Calculations on orthorhombic Ta2NbRh (#40) with r2SCAN (remark: metallic, and in good metals electrons carry most of the heat) yield a B/G of 2.09, a speed of longitudinal sound waves of 5.26 km/s, a shear-wave speed cs of 2.84 km/s, a mean sound velocity vm of 3.17 km/s, a TD of 367 K and a minimum lattice thermal conductivity of 0.92 W/m-K. Calculations on orthorhombic Rb8Sb2Se (#71) with r2SCAN+rVV10 yield a second-order elastic constant C44 of 6.6 GPa, a second-order elastic constant C55 of 5.6 GPa and a second-order elastic constant C66 of 10.8 GPa. Calculations on Li2Ca2P6O18·8H2O (P-1) with HSE06 yield a computed Eg of 7.3 eV. With r2SCAN+SOC, we obtain for holes in trigonal SrZn2As2 (#164) (remark: The undoped crystal's own electrons and holes change the coefficient by 10 μV/K or more up to 10¹⁹ per cm³ at 900 K, and the second set's often at heavier doping and lower temperature too. Those values hang on the gap, and on giving electrons and holes the same relaxation time. r2SCAN usually makes a gap too narrow. HSE06 gives these bands a gap of 1.05 eV) a maximum power factor divided by relaxation time at 300 K with a Seebeck coefficient magnitude of at least 100 μV/K of 4.4 ×10¹⁰ W/(m K² s), a maximum power factor divided by relaxation time at 600 K with a Seebeck coefficient magnitude of at least 100 μV/K of 14 ×10¹⁰ W/(m K² s) and a maximum power factor divided by relaxation time at 900 K with a Seebeck coefficient magnitude of at least 100 μV/K of 31 ×10¹⁰ W/(m K² s). Calculations on tetragonal NiRh4CuIn2 (#123) with r2SCAN+SOC yield a total spin magnetisation (μ₀M_spin) of 0.25 T. Calculations on monoclinic Ba3Co2RuO9 (#8) with r2SCAN+U yield a ΔEf of -2.1 eV atom⁻¹. With rev-vdW-DF2, we obtain for Al5NAs2Sb2 (R3m) an average DOS within approximately ±0.2 eV of the Fermi level of 0.107 states/eV per atom. With Boltzmann equation in r2SCAN, we obtain for monoclinic AgGa2Si2As5 (#5) (temperature: 300, grain: 50) an orientation-averaged phonon thermal conductivity at 300 K from r²SCAN Boltzmann transport calculations of 8.31 W/m-K, a lowest principal lattice thermal conductivity at 300 K from the phonon Boltzmann equation with r2SCAN force constants of 8.23 W/m-K, a ratio of κL in the most conductive direction to that in the least conductive at 300 K (Boltzmann transport, r²SCAN) of 1.02, a mean fractional phonon linewidth at T = 300 K from r²SCAN Boltzmann transport calculations of 0.77 %, a proportion of κL due to wave-like phonon tunnelling at 300 K (Boltzmann equation, r2SCAN) of 0.99 % and an average lattice thermal conductivity at 300 K for a grain size of 50 nm (r2SCAN) of 2.5 W/m-K.